With r2SCAN+rVV10, we obtain for TlSe-type In$_{0.5}$Ga$_{0.5}$Se an unscreened Drude plasma frequency ħω_p of 1.68 eV, a smallest principal value of unscreened ħω_p of 1.34 eV, a lowest plasmon energy of 14.64 eV, an α$_{s}$ (opaque sample) of 68 %, a visible light transmission (VLT) through a 10 nm film of 54 % and a bandwidth of hyperbolic dispersion of 0.00 eV.
Calculations on SrAuZn [C2/m] with r²SCAN yield an unscreened Drude plasma frequency ħω_p of 4.44 eV, a smallest principal value of unscreened ħω_p of 3.25 eV, a lowest plasmon energy of 8.43 eV, a plasmonic figure of merit −ε′/ε″ at 633 nm of 0.21, an α$_{s}$ (opaque sample) of 36 % and a visible light transmission (VLT) through a 10 nm film of 28 %.
Calculations on Zr2SiP3 [P-4m2] with r²SCAN yield an unscreened Drude plasma frequency ħω_p of 4.11 eV, a smallest principal value of unscreened ħω_p of 1.83 eV, a lowest plasmon energy of 19.23 eV, an α$_{s}$ (opaque sample) of 49 %, a visible light transmission (VLT) through a 10 nm film of 25 % and a bandwidth of hyperbolic dispersion of 0.00 eV.
Calculations on SrAgGaSn2 [I-4m2] with r²SCAN yield an unscreened Drude plasma frequency ħω_p of 3.39 eV, a smallest principal value of unscreened ħω_p of 2.95 eV, a lowest plasmon energy of 11.85 eV, an α$_{s}$ (opaque sample) of 42 %, a visible light transmission (VLT) through a 10 nm film of 18 % and a bandwidth of hyperbolic dispersion of 0.00 eV.
With r²SCAN, we obtain for tetragonal Ti$_{2}$RhPt intermetallic [P4/mmm] an unscreened Drude plasma frequency ħω_p of 4.99 eV, a smallest principal value of unscreened ħω_p of 4.93 eV, a lowest plasmon energy of 12.12 eV, a plasmonic figure of merit −ε′/ε″ at 633 nm of 0.16, an α$_{s}$ (opaque sample) of 40 % and a visible light transmission (VLT) through a 10 nm film of 22 %.
With r²SCAN, we obtain for orthorhombic ScHf$_{6}$Zr intermetallic [Amm2] an unscreened Drude plasma frequency ħω_p of 3.59 eV, a smallest principal value of unscreened ħω_p of 3.44 eV, a lowest plasmon energy of 8.87 eV, an α$_{s}$ (opaque sample) of 42 %, a visible light transmission (VLT) through a 10 nm film of 18 % and a bandwidth of hyperbolic dispersion of 0.00 eV.
Calculations on tetragonal LaRh$_{2}$B$_{2}$N [I4/mmm] with r²SCAN yield an unscreened Drude plasma frequency ħω_p of 4.33 eV, a smallest principal value of unscreened ħω_p of 4.24 eV, an α$_{s}$ (opaque sample) of 53 %, a visible light transmission (VLT) through a 10 nm film of 23 % and a bandwidth of hyperbolic dispersion of 0.00 eV.
With r²SCAN, we obtain for tetragonal CaSc$_{4}$Pt$_{5}$ intermetallic [P4/mmm] an unscreened Drude plasma frequency ħω_p of 5.82 eV, a smallest principal value of unscreened ħω_p of 4.10 eV, a lowest plasmon energy of 2.85 eV, a transparency window width above the plasmon energy of 0.00 eV, a plasmonic figure of merit −ε′/ε″ at 633 nm of 0.92 and an α$_{s}$ (opaque sample) of 33 %.
Calculations on monoclinic Sb$_{3}$O$_{2}$S$_{2}$ [C2/m] with r2SCAN+rVV10 yield an unscreened Drude plasma frequency ħω_p of 2.85 eV, a smallest principal value of unscreened ħω_p of 1.77 eV, a lowest plasmon energy of 10.31 eV, an α$_{s}$ (opaque sample) of 67 %, a visible light transmission (VLT) through a 10 nm film of 54 % and a bandwidth of hyperbolic dispersion of 0.29 eV.
Calculations on LaNiSi [P63/mmc] with r²SCAN yield an unscreened Drude plasma frequency ħω_p of 4.24 eV, a smallest principal value of unscreened ħω_p of 2.44 eV, a lowest plasmon energy of 13.74 eV, a plasmonic figure of merit −ε′/ε″ at 633 nm of 0.00, an α$_{s}$ (opaque sample) of 41 % and a visible light transmission (VLT) through a 10 nm film of 36 %.
Calculations on Sc2Pd8P [Immm] with r²SCAN yield an unscreened Drude plasma frequency ħω_p of 3.24 eV, a smallest principal value of unscreened ħω_p of 2.52 eV, a lowest plasmon energy of 9.32 eV, an α$_{s}$ (opaque sample) of 46 %, a visible light transmission (VLT) through a 10 nm film of 22 % and a bandwidth of hyperbolic dispersion of 0.00 eV.
With r²SCAN, we obtain for Ta6NbIr [Cmmm] an unscreened Drude plasma frequency ħω_p of 5.69 eV, a smallest principal value of unscreened ħω_p of 5.10 eV, a lowest plasmon energy of 22.61 eV, a plasmonic figure of merit −ε′/ε″ at 633 nm of 0.25, an α$_{s}$ (opaque sample) of 34 % and a visible light transmission (VLT) through a 10 nm film of 18 %.
With r²SCAN, we obtain for LaSc2Au4Zn [R-3m] an unscreened Drude plasma frequency ħω_p of 3.32 eV, a smallest principal value of unscreened ħω_p of 3.18 eV, a lowest plasmon energy of 11.24 eV, a plasmonic figure of merit −ε′/ε″ at 633 nm of 0.75, an α$_{s}$ (opaque sample) of 38 % and a visible light transmission (VLT) through a 10 nm film of 40 %.
With r²SCAN, we obtain for tetragonal La$_{3}$GaO (lanthanum gallium oxide) [P4/mmm] an unscreened Drude plasma frequency ħω_p of 4.05 eV, a smallest principal value of unscreened ħω_p of 3.08 eV, a lowest plasmon energy of 11.94 eV, a plasmonic figure of merit −ε′/ε″ at 633 nm of 0.50, an α$_{s}$ (opaque sample) of 35 % and a visible light transmission (VLT) through a 10 nm film of 27 %.
Calculations on rhombohedral La$_{4}$ZnGa$_{2}$ intermetallic [R$\bar{3}$m] with r²SCAN yield an unscreened Drude plasma frequency ħω_p of 2.51 eV, a lowest plasmon energy of 11.70 eV, a plasmonic figure of merit −ε′/ε″ at 633 nm of 0.16, an α$_{s}$ (opaque sample) of 41 %, a visible light transmission (VLT) through a 10 nm film of 24 % and a bandwidth of hyperbolic dispersion of 0.00 eV.
Calculations on hexagonal CaPt$_{2}$B (calcium platinum boride) [P6$_{2}$22] with r²SCAN yield an unscreened Drude plasma frequency ħω_p of 3.29 eV, a smallest principal value of unscreened ħω_p of 2.59 eV, a lowest plasmon energy of 11.05 eV, an α$_{s}$ (opaque sample) of 44 %, a visible light transmission (VLT) through a 10 nm film of 25 % and a bandwidth of hyperbolic dispersion of 0.00 eV.